First-principles data

TeZn by the study of doping limits (r2SCAN, against HSE06's band edges) -> n-type doping limit below the CBM 0.37 eV, p-type Fermi-level pinning energy above the valence-band maximum -0.57 eV, higher of the two doping limits, each measured into the gap from its band edge 0.37 eV
CuInO$_6$Si$_2$ (C2/c) by the study of doping limits (r2SCAN, against HSE06's band edges) -> n-type doping limit below the CBM 2.07 eV
HgMgP$_4$Si$_2$ (I$\bar{4}$) by the study of doping limits (r2SCAN, against HSE06's band edges) -> n-type doping limit below the CBM 0.20 eV, p-type Fermi-level pinning energy above the valence-band maximum 0.53 eV
S$_2$Zr (R$\bar{3}$m) by the study of doping limits (r2SCAN+rVV10, against HSE06's band edges) -> n-type doping limit below the CBM -0.77 eV, p-type Fermi-level pinning energy above the valence-band maximum 0.93 eV